Calculated properties

CaMgSi2N4 (space group I-4, no. 82) was studied in r²SCAN, where its unit-cell volume (16 atoms) equals 180.5 Å³.
Within HSE06, LuCuSi (space group P63mc) is found to have a volume of the unit cell (Z = 2) of 104.9 Å³.
Within r2SCAN+U+rVV10, Tl3Fe2I8 (space group P1, no. 1) is found to have a unit cell volume (13 atoms) of 519.6 Å³ and a volume per atom of 39.97 Å³.
Within r2SCAN+U, CoNbCl6 (space group R-3, no. 148) is found to have a unit cell volume (hexagonal axes) of 544.8 Å³ and a number of atoms in the cell of 24.
Within PET-OMAD-S (machine-learned potential), V5Ga3 (space group I-4m2, no. 119) is found to have a volume of the unit cell of 215.0 Å³, a number of formula units Z of 2 and a volume per atom of 13.44 Å³.
InAuP2 (space group P-4m2, no. 115) was studied in PW91, where its unit cell volume (Z = 1) equals 93.67 Å³.
Within MACE-MPA-0 (machine-learned potential), NaLaTi2S6 (space group P4/mmm, no. 123) is found to have a volume of the unit cell of 214.1 Å³ and a number of atoms in the cell of 10.
NaInS2 (space group P-3m1, no. 164) was studied in WC, where its cell volume (Z = 1) equals 85.22 Å³.
RbCuZrS3 (space group P21/m) was studied in r²SCAN, where its unit cell volume equals 284.3 Å³ and its number of atoms in the cell equals 12.
Y2In2AlGa3O12 (space group R3) was studied in SevenNet-l3i5+D3(BJ) (machine-learned potential), where its unit cell volume (hexagonal axes) equals 695.5 Å³ and its number of formula units Z equals 3.
Within PBE+U, Ba5Ti4CrO15 (space group Cmmm, no. 65) is found to have a conventional cell volume (Z = 2) of 649.0 Å³ and a volume per atom of 12.98 Å³.
WV2 (space group Fd-3m, no. 227) was studied in GGA-PBEsol, where its cell volume V (Z = 8) equals 331.7 Å³ and its volume per atom equals 13.82 Å³.
Within rev-vdW-DF2, Ta4NbRe2Se2 (space group I4/mmm, no. 139) is found to have a unit cell volume (Z = 2) of 324.0 Å³.
GeScSbS4 (space group I-4m2, no. 119) was studied in RPBE, where its volume of the unit cell equals 327.3 Å³ and its number of formula units Z equals 2.
Ga2Al2N3P (space group Cmm2, no. 35) was studied in GGA-PBEsol, where its unit cell volume equals 207.4 Å³ and its number of atoms in the cell equals 16.
Within rigid-ion Morse (force field), TiSi2GeO8 (space group P-1, no. 2) is found to have a unit-cell volume of 109.5 Å³ and a number of formula units Z of 1.
CsRhSe2 (space group R3m) was studied in GGA-PBEsol, where its volume of the conventional unit cell (hexagonal axes) equals 296.7 Å³ and its number of atoms in the cell equals 12.
Within r²SCAN, NiAs-type IrSn is found to have a cell volume V of 77.64 Å³, a number of atoms in the cell of 4 and a volume per atom of 19.41 Å³.
Within r²SCAN, NbIrAuZn (space group P4mm) is found to have a unit cell volume of 62.48 Å³ and a number of atoms in the cell of 4.
Within HSE06, pilsenite (Bi4Te3) is found to have a conventional cell volume (hexagonal axes) of 739.7 Å³, a number of formula units Z of 3 and a volume per atom of 35.22 Å³.
Within GGA-PBEsol, CrB-type ZrAl is found to have a cell volume (Z = 4) of 153.7 Å³.
WPO5 (space group P212121) was studied in r2SCAN+U, where its conventional cell volume (56 atoms) equals 849.5 Å³ and its volume per atom equals 15.17 Å³.
Within PBE+D3, Al2Se2Te (space group R-3m, no. 166) is found to have a unit cell volume (hexagonal axes) of 354.4 Å³, a number of formula units Z of 3 and a volume per atom of 23.62 Å³.
Within GGA-PBEsol, Ni2AgRu4 (space group Imm2, no. 44) is found to have a conventional cell volume (Z = 2) of 182.6 Å³.
Within EAM (force field), Fe5Pt4Co (space group P4/mmm, no. 123) is found to have a unit-cell volume (10 atoms) of 124.8 Å³ and a volume per atom of 12.48 Å³.
Ti4Ni9Pd3 (space group P-3m1) was studied in r²SCAN, where its volume of the conventional unit cell (16 atoms) equals 197.4 Å³.
Mg6NiSi2 (space group P-62m, no. 189) was studied in GGA-PBE, where its volume of the conventional unit cell (9 atoms) equals 165.3 Å³.
Within rev-vdW-DF2, CdSn2CuO4 (space group P4mm, no. 99) is found to have a unit-cell volume of 130.7 Å³ and a number of formula units Z of 1.
NiPdSi (space group P4/nmm, no. 129) was studied in r²SCAN, where its volume of the unit cell (6 atoms) equals 75.51 Å³.
Ti3Pt2NiGe3 (space group I-4m2, no. 119) was studied in r²SCAN, where its unit-cell volume equals 300.1 Å³, its number of formula units Z equals 2 and its volume per atom equals 16.67 Å³.
β-GaO(OH) (space group Pmn21) was studied in HSE06+D3, where its unit cell volume equals 61.84 Å³ and its number of atoms in the cell equals 8.
BaB2S4 (space group Cc, no. 9) was studied in r²SCAN, where its unit cell volume equals 606.2 Å³, its number of formula units Z equals 4 and its volume per atom equals 21.65 Å³.